TaPtZn (P$\bar{6}$2m, #189) by r2SCAN -> reflectance (450 nm) 57 %, reflectance (550 nm) 56 %, reflectance (633 nm) 55 %, reflectance (650 nm) 55 %
PdSnAs2 (C2/m) by r2SCAN -> reflectance (450 nm) 58 %, reflectance (550 nm) 56 %, reflectance (633 nm) 57 %, reflectance (650 nm) 58 %
VRhGa (P6$_{3}$/mmc, #194) by r2SCAN -> reflectance (450 nm) 58 %, reflectance (550 nm) 61 %, reflectance (633 nm) 62 %, reflectance (650 nm) 62 %
BaCa$_{2}$LaAu (P4/mmm, #123) by r2SCAN -> reflectance (450 nm) 55 %, reflectance (550 nm) 58 %, reflectance (633 nm) 59 %, reflectance (650 nm) 59 %